First-principles data

Q: What does r2SCAN+rVV10 give for Co3Ti3SbTe3 in R3m?
A: The ρ_calc is 7.03 g/cm³, the energy above the lowest-energy combination of other phases is 4 meV atom⁻¹ and the atomisation energy per atom is 4.63 eV per atom.

Q: What does GGA-PBE give for Al2Ge in I4/mcm?
A: The average DOS within approximately ±0.2 eV of the Fermi level is 0.386 states/eV per atom.